triclinic CsSnTaS5 (space group P-1); r²SCAN+rVV10; E_hull: 45 meV/atom; cohesive energy: 4.51 eV atom⁻¹; D_calc: 4.47 g/cm^3; DFT+SOC formation energy: -1.007 eV atom⁻¹
rhombohedral Mg4Pt3 (space group R-3m), (0001) facet, 21.2 Å film; DFT (r2SCAN); calculated VBM–CBM gap: 0.00 eV
Y2SiP (space group Cmcm); DFT (r2SCAN); mean imaginary dielectric constant ε₂ due to interband transitions at wavelengths of 800 to 2500 nm: 13
monoclinic La3VO5(OH)3 (space group P2_1/m); r²SCAN+U; calculated minimum direct energy gap: 1.88 eV
GaAl3As3Sb (space group R3m); hybrid DFT (HSE06); D_calc: 4.222 g/cm^3; ⟨d_NN⟩: 2.497 Å; lattice constant a: 8.211 Å; length of lattice vector c: 10.05 Å; average nearest-neighbor distance around As (CN = 4): 2.485 Å
Fm-3m NiSi2(110) on Pnma LaRhO3(100); r²SCAN+rVV10 with HSE06 band edges (remark: this method failed a lab check: a barrier's change between two metals on one substrate); n-type Schottky barrier height: 0.95 eV; p-type Schottky barrier height: 1.19 eV
LiCaCO3F (space group P-6m2); hybrid DFT (HSE06); D_calc: 2.275 g/cm^3; ⟨d_NN⟩: 1.723 Å; lattice constant a: 4.996 Å; length of lattice vector c: 4.257 Å; Li-site bond length averaged over the 9 nearest neighbours: 2.736 Å
monoclinic GdY15O24 (space group C2), (21-1) facet, terminated by 3 O over 3 O, 3 O, 3 O and GdY5, from the bulk band edges; hybrid DFT (HSE06); CBM depth below vacuum: 1.23 eV
monoclinic C12H6O4S2 (space group P2_1/c); DFT (r2SCAN); band gap E_g neglecting spin-orbit coupling (r2SCAN): 2.35 eV
monoclinic Al2V2O7 (space group C2/c), neutral vanadium-site vacancy, 44-atom cell; hybrid DFT (HSE06) (remark: doubtful); calculated maximum bandgap in the neighbourhood of the Fermi energy: 0.962 eV
cubic caesium cadmium chloride, lead-on-cadmium substitution, 1 in 8; DFT (r2SCAN); lattice constant a: 5.311 Å; mean distance between the dopant and its 6 nearest neighbours: 2.787 Å; lattice volume change on a per-atom basis: 3.080 %
Fe6CoGe (space group R3m); DFT (r2SCAN); D_calc: 8.26 g/cm^3; ΔE vs. competing phases: 25 meV/atom; cohesive energy: 4.65 eV atom⁻¹; density of states at the Fermi energy: 0.57 per eV per atom
Ba2Zn15Ga2 (space group R-3m); DFT (r2SCAN); spectral extent of optical hyperbolicity: 0.00 eV; mean imaginary dielectric constant ε₂ due to interband transitions at wavelengths of 800 to 2500 nm: 70
tetragonal Sc3AgO (space group I4/mcm); DFT (r2SCAN); interband contribution to ε_2 at 3 eV: 11; interband contribution to ε_2 at 5 eV: 6.4
tetragonal Ag2CuBr4 (space group I-42m); r²SCAN+rVV10; E_hull: 49 meV/atom; cohesive energy: 2.72 eV atom⁻¹; D_calc: 5.40 g/cm^3
tetragonal U2Co2Sn (space group P4/mbm); DFT (r2SCAN); product of resistivity and electron mean free path along the least favourable axis: 17.9 ×10⁻¹⁶ Ω m²; transport spin polarisation: -44 %
Ca2Bi (space group I4/mmm), (101) surface, ending in half a plane of Ca over Ca and Bi, from the bulk band edges; hybrid DFT (HSE06); CBM depth below vacuum: 2.39 eV
orthorhombic K2NaPuO5 (space group Immm); r²SCAN+U; Pu-projected spin moment magnitude from a calculation with spin-orbit coupling: 1.06 μB
Na2HfReO6 (space group I4/m); DFT (r2SCAN); net magnetization: 0.03 μB/atom
tetragonal CrNi3Pt4 (space group I4/mmm); DFT (r2SCAN); calculated band gap with SOC: 0.00 eV
rhombohedral Ca3Ni7C2 (space group R-3m); DFT (r2SCAN); modulus of rigidity (G): 52.4 GPa; Young modulus: 137 GPa; Poisson coefficient: 0.30; D_calc: 5.89 g/cm^3; bulk modulus B: 117 GPa; universal anisotropy: 0.43
La2Rh4AgSb3 (space group P-4m2); DFT (r2SCAN); mean imaginary dielectric constant ε₂ due to interband transitions at wavelengths of 800 to 2500 nm: 32
Fm-3m MgSe(100)/Fm-3m LiF(100) stack; r²SCAN+rVV10; work of separation: 0.389 J m-2; minimum distance across the interface d_min: 2.21 Å; interface dipole potential step ΔV: 2.02 eV
hexagonal Ga2S3 (space group P61), holes; r²SCAN + SOC; absolute Seebeck coefficient S(T = 300 K) at doping level N = 1e+18 cm⁻³: 619 μV K⁻¹; absolute Seebeck coefficient S(T = 300 K) at doping level N = 1e+19 cm⁻³: 422 μV K⁻¹; absolute Seebeck coefficient S(T = 300 K) at doping level N = 1e+20 cm⁻³: 232 μV K⁻¹; absolute Seebeck coefficient S(T = 300 K) at doping level N = 1e+21 cm⁻³: 76 μV K⁻¹